Simulation summary

* europium iron garnet (Eu3Fe5O12): r2SCAN+D4 unit cell volume 1930 Å³, number of formula units Z 8
* Lu16Cu15CrO48 (P1): r2SCAN+U unit cell volume 865.6 Å³, number of formula units Z 1
* MnNi5Pt6 (Cmmm): r2SCAN meta-GGA unit cell volume 321.4 Å³, number of formula units Z 2
* h-BN (P63/mmc): GFN1-xTB (tight binding) unit cell volume (Z = 2) 36.73 Å³
* Ge3As2P (C2/m): HSE06+D3 unit cell volume 554.6 Å³, number of atoms in the cell 24, volume per atom 23.11 Å³
* In4GaYN6 (P3): AM05 unit cell volume 183.9 Å³, number of atoms in the cell 12
* Sn4Si7C (Pm): r2SCAN meta-GGA unit cell volume (Z = 1) 268.8 Å³, volume per atom 22.40 Å³
* Sr3Au2In7 (C2/m): r2SCAN+rVV10 unit cell volume (Z = 2) 627.1 Å³, volume per atom 26.13 Å³
* Hg3Ni2Se2F6 (P-3m1): r2SCAN meta-GGA unit cell volume 237.9 Å³, number of atoms in the cell 13
* RbNbTe2 (P-6m2): r2SCAN+rVV10 unit cell volume (Z = 1) 116.3 Å³, volume per atom 29.07 Å³
* Ta5Nb2Ru7 (P4/mmm): DFT (PBEsol) unit cell volume 217.8 Å³, number of atoms in the cell 14, volume per atom 15.56 Å³
* Ba2MgMo4O10(SeO3)4 (P1): r2SCAN+U unit cell volume 506.9 Å³, number of atoms in the cell 33
* TiMoCoAl5 (P4/mmm): DFT (PBE) unit cell volume (Z = 1) 117.5 Å³
* FeSi-type CoSi: RPBE unit cell volume 89.20 Å³, number of formula units Z 4
* WRu (Pmma): PET-OMAD-S (machine-learned potential) unit cell volume 58.02 Å³, number of formula units Z 2
* La3Au3Bi4 (I-43d): r2SCAN+rVV10 unit cell volume 1104 Å³, number of formula units Z 4
* NaLi5Sb2 (P3m1): PET-OMAD-S (machine-learned potential) unit cell volume 166.6 Å³, number of atoms in the cell 8
* Al3BiTe2 (I4/mmm): PET-OMAD-S (machine-learned potential) unit cell volume 293.8 Å³, number of formula units Z 2
* CdMnTe2 (Cm): DFT (PBEsol) unit cell volume (8 atoms) 251.5 Å³
* TaAg8 (I4/mmm): r2SCAN meta-GGA unit cell volume 315.3 Å³, number of formula units Z 2
* SrCd3S4 (P4/mmm): DFT (PBEsol) unit cell volume (8 atoms) 172.5 Å³
* Ba2ScAsO6 (Fm-3m): PET-OMat-S (machine-learned potential) unit cell volume 532.1 Å³, number of atoms in the cell 40
* KNaTe (Pnma): r2SCAN+rVV10 unit cell volume 398.5 Å³, number of formula units Z 4
* Mg3CdS4 (Pmn21): r2SCAN+rVV10 unit cell volume 368.3 Å³, number of atoms in the cell 16